Calculated properties

Compound; Symmetry; Theory; Result
Sr5Cd4In; P4/mmm, tetragonal; r²SCAN; "principal EFG component Vzz at the In site -5.05 ×10²¹ V/m²; In-site field-gradient asymmetry parameter 0.00; In quadrupolar coupling constant CQ (absolute value) 94.3 MHz; max. NQR freq. (In) 15.7 MHz"
V2O3F3; P1, triclinic; r²SCAN+U; "energy above the ground-state hull 23 meV atom⁻¹; ρ_calc 3.44 g/cm³"
Nb3Mn2Al3; Immm, orthorhombic; r²SCAN; "niobium 4d density of states at the Fermi energy per eV per niobium atom 0.70; manganese 3d density of states at the Fermi energy per eV per manganese atom 0.55; aluminum 3p density of states at the Fermi energy per eV per aluminum atom 0.18"
ZrTiVMn3; P4mm, tetragonal; r²SCAN; "largest local moment 3.43 μB; saturation magnetization 0.58 T; absolute value of the spin polarization at EF 32 %"